DFT results

Task: estimate the r²SCAN result for Rh5Ir2Zn [I4/mmm].
Answer: volume per atom 14 Å^3/atom

Task: estimate the r²SCAN result for GaZnNi [#131].
Answer: volume per atom 15 Å^3/atom